Calculated properties

| Compound | Space group | System | Functional | Remark | Result |
|---|---|---|---|---|---|
| Mg4CdS5 | I-4m2 | Mg on the Cd site, under the most favorable growth conditions for the defect | r2SCAN with HSE06 band edges | - | energy of formation for net charge +2 with the electron chemical potential at the VBM 0.28 eV; energy of formation for net charge +1 with the electron chemical potential at the VBM -0.03 eV; energy of formation for net charge 0 with the electron chemical potential at the VBM 0.00 eV |
| Sr2ZnO3 | Pnma | interstitial H atom, under the most favorable growth conditions for the defect | r2SCAN with HSE06 band edges | - | energy of formation for net charge +1 with the electron chemical potential at the VBM -1.49 eV; energy of formation for net charge -1 with the electron chemical potential at the VBM 5.25 eV |
| La5O2NS4 | C2/m | S vacancy, site 4i at 0.34 0 0.76, in the growth that favours it most | r2SCAN with HSE06 band edges | further charges may be stable | energy of formation for net charge +2 with the electron chemical potential at the VBM -2.27 eV; energy of formation for net charge 0 with the electron chemical potential at the VBM 1.31 eV |
| Ga3AlO6 | P-1 | substitutional Mg on the Al site, under the most favorable growth conditions for the defect | r2SCAN with HSE06 band edges | further charges may be stable | energy of formation for net charge 0 with the electron chemical potential at the VBM 1.99 eV; energy of formation for net charge -1 with the electron chemical potential at the VBM 3.27 eV |
| 2H-GaAs | - | Ga-site vacancy, under the most favorable growth conditions for the defect | r2SCAN with HSE06 band edges | further charges may be stable | energy of formation for net charge +1 with the electron chemical potential at the VBM 2.65 eV; energy of formation for net charge 0 with the electron chemical potential at the VBM 3.27 eV; energy of formation for net charge -1 with the electron chemical potential at the VBM 3.28 eV; energy of formation for net charge -2 with the electron chemical potential at the VBM 3.54 eV; energy of formation for net charge -3 with the electron chemical potential at the VBM 4.17 eV |
| Ag2MgGeO4 | I-4 | substitutional Al on the Mg site, reservoirs: phases into which the host would decompose | r2SCAN with HSE06 band edges | further charges may be stable | energy of formation for net charge +1 with the electron chemical potential at the VBM -1.04 eV; energy of formation for net charge 0 with the electron chemical potential at the VBM 0.89 eV |
| MgB2C2 | Cmce | substitutional vanadium on the Mg site, 8d site (0.15, 0, 0), growth conditions most favorable to the defect | r2SCAN with HSE06 band edges | - | energy of formation for net charge +3 with the electron chemical potential at the VBM 1.32 eV; energy of formation for net charge +2 with the electron chemical potential at the VBM 0.68 eV; energy of formation for net charge +1 with the electron chemical potential at the VBM 0.68 eV; energy of formation for net charge 0 with the electron chemical potential at the VBM 1.14 eV; energy of formation for net charge -1 with the electron chemical potential at the VBM 3.00 eV; energy of formation for net charge -2 with the electron chemical potential at the VBM 5.19 eV |
| B2AsP | P-4m2 | substitutional O on the P site, under the most favorable growth conditions for the defect | r2SCAN with HSE06 band edges | - | energy of formation for net charge +1 with the electron chemical potential at the VBM 4.22 eV; energy of formation for net charge 0 with the electron chemical potential at the VBM 4.75 eV; energy of formation for net charge -1 with the electron chemical potential at the VBM 6.59 eV |
| Sr2GaSiP | P21/m | substitutional Sn on the Ga site, under the most favorable growth conditions for the defect | r2SCAN+rVV10 with HSE06 band edges | further charges may be stable | energy of formation for net charge +1 with the electron chemical potential at the VBM 0.58 eV; energy of formation for net charge 0 with the electron chemical potential at the VBM 0.86 eV |
| AgCuS | Pnma | substitutional Cl on the S site, under the most favorable growth conditions for the defect | r2SCAN with HSE06 band edges | - | energy of formation for net charge +1 with the electron chemical potential at the VBM 0.70 eV; energy of formation for net charge 0 with the electron chemical potential at the VBM 1.70 eV; energy of formation for net charge -1 with the electron chemical potential at the VBM 2.47 eV |
| TiS2 | R-3m | Si on Ti's site, in the growth that favours it most | r2SCAN+rVV10 with HSE06 band edges | - | energy of formation for net charge +2 with the electron chemical potential at the VBM 1.72 eV; energy of formation for net charge 0 with the electron chemical potential at the VBM 0.89 eV |
| Sr2ScSbO6 | P21/c | Sr vacancy, in the growth that favours it most | r2SCAN with HSE06 band edges | - | energy of formation for net charge +2 with the electron chemical potential at the VBM 3.19 eV; energy of formation for net charge +1 with the electron chemical potential at the VBM 3.53 eV; energy of formation for net charge -1 with the electron chemical potential at the VBM 4.79 eV; energy of formation for net charge -2 with the electron chemical potential at the VBM 6.02 eV |